## tetragonal Mg₃TiRh₄ (P4/mmm)
DFT-r2SCAN results
energy above the hull (EAH): 1 meV per atom
cohesion energy: 4.64 eV/atom
DOS at the Fermi level: 0.37 per eV per atom
band value of the electronic specific heat coefficient: 6.96 mJ/(mol K²)
ρ_calc: 7.57 g/cm^3

## Ca2Ni3AlAs4 (P-4m2)
DFT-r2SCAN results
energy above the hull (EAH): 101 meV per atom
cohesion energy: 4.01 eV/atom
DOS at the Fermi level: 0.46 per eV per atom
band value of the electronic specific heat coefficient: 10.8 mJ/(mol K²)
ρ_calc: 5.74 g/cm^3

## tetragonal VGe₂ (vanadium digermanide) (I4/mmm)
DFT-r2SCAN results
energy above the hull (EAH): 144 meV per atom
cohesion energy: 4.22 eV/atom
DOS at the Fermi level: 0.40 per eV per atom
band value of the electronic specific heat coefficient: 2.85 mJ/(mol K²)
ρ_calc: 7.50 g/cm^3

## LaSc2 (C2/m)
DFT-r2SCAN results
energy above the hull (EAH): 76 meV per atom
cohesion energy: 3.92 eV/atom
DOS at the Fermi level: 1.30 per eV per atom
band value of the electronic specific heat coefficient: 9.21 mJ/(mol K²)
ρ_calc: 4.37 g/cm^3